We ran DFT (r2SCAN) on Pd3AuZn4 (space group P4/mmm) and found that its E_hull is 8 meV/atom, its cohesive energy (E_coh) is 3.20 eV per atom, its DOS at EF is 0.26 per eV per atom, its Sommerfeld parameter γ from the bare DOS at EF is 4.96 mJ/(mol K²), its crystallographic density Dx is 11.24 g/cm3 and its E_form (SOC) is -0.497 eV per atom. We ran DFT (r2SCAN) on ScCuGa (space group P6̄2m) and found that its E_hull is 28 meV/atom, its cohesive energy (E_coh) is 4.12 eV per atom, its DOS at EF is 0.32 per eV per atom, its Sommerfeld parameter γ from the bare DOS at EF is 2.25 mJ/(mol K²) and its crystallographic density Dx is 6.13 g/cm3. When Sc₂MgZrC (space group P4/mmm) is calculated with DFT (r2SCAN), the E_hull is 43 meV/atom, the cohesive energy (E_coh) is 5.01 eV per atom, the DOS at EF is 0.63 per eV per atom, the Sommerfeld parameter γ from the bare DOS at EF is 7.40 mJ/(mol K²) and the crystallographic density Dx is 3.71 g/cm3. When Zr₃Ru₄Zn (space group P4/mmm) is calculated with DFT (r2SCAN), the E_hull is 22 meV/atom, the cohesive energy (E_coh) is 6.02 eV per atom, the DOS at EF is 0.39 per eV per atom, the Sommerfeld parameter γ from the bare DOS at EF is 7.44 mJ/(mol K²) and the crystallographic density Dx is 9.45 g/cm3. When Ca₄RhN (space group C2/c) is calculated with DFT (r2SCAN), the E_hull is 102 meV/atom, the cohesive energy (E_coh) is 3.61 eV per atom, the DOS at EF is 0.41 per eV per atom, the Sommerfeld parameter γ from the bare DOS at EF is 5.82 mJ/(mol K²) and the crystallographic density Dx is 3.17 g/cm3. When Ti₃AuH₃ (space group Pm3̄n) is calculated with DFT (r2SCAN), the E_hull is 0.0 meV/atom, the cohesive energy (E_coh) is 4.01 eV per atom, the DOS at EF is 0.34 per eV per atom, the Sommerfeld parameter γ from the bare DOS at EF is 5.67 mJ/(mol K²), the crystallographic density Dx is 7.80 g/cm3 and the E_form (SOC) is -0.523 eV per atom. We ran r2SCAN+rVV10 on Y4MgTe5 (space group I4/m) and found that its E_hull is 90 meV/atom, its cohesive energy (E_coh) is 4.59 eV per atom, its DOS at EF is 0.49 per eV per atom, its Sommerfeld parameter γ from the bare DOS at EF is 11.5 mJ/(mol K²), its crystallographic density Dx is 5.94 g/cm3 and its E_form (SOC) is -1.405 eV per atom. We ran DFT (r2SCAN) on LaYPd2 (space group P21/m) and found that its E_hull is 5 meV/atom, its cohesive energy (E_coh) is 4.94 eV per atom, its DOS at EF is 0.69 per eV per atom, its Sommerfeld parameter γ from the bare DOS at EF is 6.44 mJ/(mol K²) and its crystallographic density Dx is 7.65 g/cm3. When MgPt2Cu (space group P4/mmm) is calculated with DFT (r2SCAN), the E_hull is 0.0 meV/atom, the cohesive energy (E_coh) is 4.82 eV per atom, the DOS at EF is 0.41 per eV per atom, the Sommerfeld parameter γ from the bare DOS at EF is 3.88 mJ/(mol K²), the crystallographic density Dx is 13.83 g/cm3 and the E_form (SOC) is -0.548 eV per atom. We ran r2SCAN+U on Sr₂NiCoO₆ (space group I4/mmm) and found that its E_hull is 107 meV/atom, its DOS at EF is 0.37 per eV per atom, its Sommerfeld parameter γ from the bare DOS at EF is 8.7 mJ/(mol K²) and its crystallographic density Dx is 5.76 g/cm3. When Ta₃V₈Al (space group R3m) is calculated with DFT (r2SCAN), the E_hull is 102 meV/atom, the cohesive energy (E_coh) is 5.48 eV per atom, the DOS at EF is 1.04 per eV per atom, the Sommerfeld parameter γ from the bare DOS at EF is 29.4 mJ/(mol K²), the crystallographic density Dx is 9.17 g/cm3 and the E_form (SOC) is -0.083 eV per atom. When La₃GeTe₂ (space group C2/c) is calculated with r2SCAN+rVV10, the E_hull is 13 meV/atom, the cohesive energy (E_coh) is 5.27 eV per atom, the DOS at EF is 0.36 per eV per atom, the Sommerfeld parameter γ from the bare DOS at EF is 5.10 mJ/(mol K²), the crystallographic density Dx is 6.27 g/cm3 and the E_form (SOC) is -1.642 eV per atom.